Calculated properties

At the the RPA on formation and cohesion (on r2SCAN's orbitals) level, CaBe4CN2 in R-3m shows a formation energy by the RPA of -0.85 eV per atom and a cohesive energy by the RPA of 4.72 eV per atom.

According to the RPA on formation and cohesion (on r2SCAN's orbitals), Ta6Co6Si in R-3m (remark: from ferromagnetic hcp Co) has a formation energy by the RPA of -0.33 eV per atom.